r2SCAN+U ΔSCF, scaled to measurement gives Sr3Ga3Ge2TaO14 (P321, no. 150) a predicted lowest Ce³⁺ 4f → 5d excitation energy of 3.67 eV.